DFT results

[r2SCAN+rVV10 shifted to the HSE06 gap] CuMg3Cl8 (C2/m): refractive index at 589 nm for light polarized at 56° to a = 1.73, principal refractive index at 589 nm (axis inclined 30° to c) = 1.83, refractive index for 589 nm light polarised at an angle of 22° to the b-axis = 1.86